With r²SCAN+rVV10, we obtain for the 119Sn Mössbauer spectrum of CdSn5Br12 (C2/m) a mean isomer shift against CaSnO3 or SnO2 of 4.27 mm/s.
Calculations on the (110) surface of Ca5Pd4Au (P4/mmm) (9.9 Å film) with HISS (remark: doubtful: it includes the strain energy of another functional's geometry) yield a surface energy of 0.7 J/m².